Calculated properties

amorphous iron-boron (76 at.% Fe and 24 at.% B); r2SCAN (remark: a learned potential made the glass); harmonic vibrational heat capacity per unit mass at 500 K 0.519 kJ/(kg K); harmonic vibrational heat capacity per unit mass at 600 K 0.529 kJ/(kg K)
amorphous Al71Hf29 oxide; r²SCAN+rVV10 (remark: a learned potential made the glass); harmonic vibrational heat capacity per unit mass at 100 K 0.153 kJ/(kg K); harmonic vibrational heat capacity per unit mass at 150 K 0.252 kJ/(kg K); harmonic vibrational heat capacity per unit mass at 200 K 0.338 kJ/(kg K); harmonic vibrational heat capacity per unit mass at 250 K 0.408 kJ/(kg K); harmonic vibrational heat capacity per unit mass at 300 K 0.462 kJ/(kg K); harmonic vibrational heat capacity per unit mass at 400 K 0.535 kJ/(kg K)
melt-quenched amorphous Sn21.8Si8.1W2.6O67.5; r²SCAN+rVV10 (remark: a learned potential made the glass); harmonic vibrational heat capacity per unit mass at 100 K 0.167 kJ/(kg K); harmonic vibrational heat capacity per unit mass at 150 K 0.249 kJ/(kg K); harmonic vibrational heat capacity per unit mass at 200 K 0.314 kJ/(kg K); harmonic vibrational heat capacity per unit mass at 250 K 0.365 kJ/(kg K); harmonic vibrational heat capacity per unit mass at 300 K 0.404 kJ/(kg K); harmonic vibrational heat capacity per unit mass at 400 K 0.458 kJ/(kg K)
amorphous nickel-boron (81 at.% Ni and 19 at.% B); r2SCAN (remark: a learned potential made the glass); harmonic vibrational heat capacity per unit mass at 500 K 0.476 kJ/(kg K); harmonic vibrational heat capacity per unit mass at 600 K 0.484 kJ/(kg K)
melt-quenched amorphous Al15.9Si15.2P4.2O64.7; r²SCAN+rVV10 (remark: a learned potential made the glass); harmonic vibrational heat capacity per unit mass at 500 K 0.983 kJ/(kg K); harmonic vibrational heat capacity per unit mass at 600 K 1.04 kJ/(kg K)
melt-quenched amorphous Li15.2Si13B11.7Al3.5O56.5; r²SCAN+rVV10 (remark: a learned potential made the glass); harmonic vibrational heat capacity per unit mass at 100 K 0.339 kJ/(kg K); harmonic vibrational heat capacity per unit mass at 150 K 0.535 kJ/(kg K); harmonic vibrational heat capacity per unit mass at 200 K 0.699 kJ/(kg K); harmonic vibrational heat capacity per unit mass at 250 K 0.835 kJ/(kg K); harmonic vibrational heat capacity per unit mass at 300 K 0.947 kJ/(kg K); harmonic vibrational heat capacity per unit mass at 400 K 1.12 kJ/(kg K)
amorphous Zr32Cu31Ta19P18; r2SCAN (remark: a learned potential made the glass); harmonic vibrational heat capacity per unit mass at 100 K 0.175 kJ/(kg K); harmonic vibrational heat capacity per unit mass at 150 K 0.220 kJ/(kg K); harmonic vibrational heat capacity per unit mass at 200 K 0.242 kJ/(kg K); harmonic vibrational heat capacity per unit mass at 250 K 0.254 kJ/(kg K); harmonic vibrational heat capacity per unit mass at 300 K 0.262 kJ/(kg K); harmonic vibrational heat capacity per unit mass at 400 K 0.270 kJ/(kg K)
amorphous Al82La18 oxide; r²SCAN+rVV10 (remark: a learned potential made the glass); harmonic vibrational heat capacity per unit mass at 500 K 0.745 kJ/(kg K); harmonic vibrational heat capacity per unit mass at 600 K 0.781 kJ/(kg K)